monoclinic Ga2S3 (space group Cc) by r2SCAN meta-GGA -> unit cell volume 439.4 Å³, number of formula units Z 4
Hf3SiO8 (space group Immm) by MACE-MPA-0 (machine-learned potential) -> volume of the conventional unit cell (24 atoms) 275.2 Å³, volume per atom 11.47 Å³